With r²SCAN, we obtain for Ba₂Cu₃InGe₄ (P4̄m2, no. 115) a cell volume V of 212.3 Å³ and a number of atoms in the cell of 10. Calculations on Ir₄HgIn₃ (P4/mmm, no. 123) with SCAN+rVV10 yield a cell volume V of 131.2 Å³, a number of formula units Z of 1 and a volume per atom of 16.41 Å³. Calculations on BaSnF4 (P4/nmm) with PBE+D3 yield a cell volume V of 214.5 Å³, a number of formula units Z of 2 and a volume per atom of 17.87 Å³. Calculations on B2 MgLa (Pm3̄m, no. 221) with MACE-MPA-0 (machine-learned potential) yield a cell volume V of 62.32 Å³ and a number of formula units Z of 1. Calculations on TaRh (Pmma, no. 51) with SevenNet-l3i5 (machine-learned potential) yield a cell volume V of 193.1 Å³, a number of formula units Z of 6 and a volume per atom of 16.09 Å³. With r2SCAN+SOC, we obtain for Ag₂ZrCl₆ (R3̄, no. 148) a cell volume V (hexagonal axes) of 684.9 Å³, a number of formula units Z of 3 and a volume per atom of 25.37 Å³. With r²SCAN, we obtain for LiIrZnH₆ (F4̄3m, no. 216) a cell volume V of 274.3 Å³, a number of formula units Z of 4 and a volume per atom of 7.620 Å³. Calculations on Mn₂NiGaAl₄ (Pmmm, no. 47) with PBE yield a cell volume V of 109.6 Å³, a number of formula units Z of 1 and a volume per atom of 13.70 Å³. Calculations on HfSiO₄ (C2/c, no. 15) with MACE-MPA-0+D3(BJ) (machine-learned potential) yield a cell volume V (Z = 4) of 445.0 Å³. Calculations on Ti₄Fe₃Cu (Im3̄m, no. 229) with r²SCAN yield a cell volume V of 219.0 Å³ and a number of atoms in the cell of 16. Calculations on VMn₂Ga (I4/mmm, no. 139) with r²SCAN (remark: doubtful) yield a cell volume V (8 atoms) of 110.8 Å³. With LDA, we obtain for rock-salt ZnO a cell volume V (Z = 4) of 75.11 Å³. Calculations on Ti₂TaVC₄ (C2/m, no. 12) with SevenNet-l3i5 (machine-learned potential) yield a cell volume V (Z = 2) of 163.8 Å³. With r²SCAN, we obtain for Y₂Sn₃ (P4/m, no. 83) a cell volume V (10 atoms) of 265.4 Å³ and a volume per atom of 26.54 Å³. Calculations on ordered CuSe₀.₇₅S₀.₂₅ (P4̄3m, no. 215) with r²SCAN yield a cell volume V of 155.0 Å³ and a number of atoms in the cell of 8. With PET-OMAD-S (machine-learned potential), we obtain for ordered Mg₀.₁₂₅Hg₀.₃₇₅Zn₀.₅S (R3m, no. 160) a cell volume V (hexagonal axes, 48 atoms) of 1044 Å³.